Computed values

At the r²SCAN+rVV10 level, Sc2Te3 (P-31c, no. 163) shows a unit cell volume of 599.0 Å³ and a number of atoms in the cell of 20.

According to MACE-MPA-0 (machine-learned potential), TbYIn2Al4 (P4/mmm, no. 123) has a unit cell volume of 170.6 Å³, a number of formula units Z of 1 and a volume per atom of 21.32 Å³.

At the r²SCAN+U+rVV10 level, MnAuBr4 (P-1, no. 2) shows a unit-cell volume (12 atoms) of 336.4 Å³.

At the r2SCAN level, Ta2WRu5B2 (P4/mbm) shows a conventional cell volume (20 atoms) of 261.2 Å³.

At the PBEsol level, SnTi2O6 (C2) shows a conventional cell volume of 333.6 Å³, a number of atoms in the cell of 18 and a volume per atom of 18.53 Å³.

At the r2SCAN level, BaPt12 (I4/mmm) shows a conventional cell volume of 450.3 Å³, a number of formula units Z of 2 and a volume per atom of 17.32 Å³.

At the r2SCAN level, Hf2TiP2 (P4/mbm) shows a unit cell volume (10 atoms) of 162.2 Å³ and a volume per atom of 16.22 Å³.

At the r²SCAN+rVV10 level, RhCuGa2 (P4222) shows a unit-cell volume of 213.0 Å³, a number of formula units Z of 4 and a volume per atom of 13.31 Å³.